r2SCAN run on La-Y-Au compound LaYAu4 (P4/mmm, No. 123) finished: number of 5d electrons per lanthanum atom in filled states = 2.3, DOS-weighted average of E − EF over occupied La 5d states = -2.97 eV, number of 4f electrons per lanthanum atom in filled states = 0.2, DOS-weighted average of E − EF over occupied La 4f states = -2.73 eV, number of 4d electrons per yttrium atom in filled states = 2.2, DOS-weighted average of E − EF over occupied Y 4d states = -3.10 eV
HSE03 run on Ru-Ni compound Ru5Ni2 (R-3m, No. 166), (11-20)-oriented surface, 6.6 Å film finished: work function = 4.44 eV
PBEsol run on Ta8Nb2C7S (C2/m), middle pair finished: density of states N(E) averaged over approximately EF ± 0.4 eV = 0.362 states/eV per atom, pair association energy (negative favors association) = 0.103 eV
HSE06 run on Cr7Te8 (C2/m) finished: theoretical band gap in one spin channel = 1.41 eV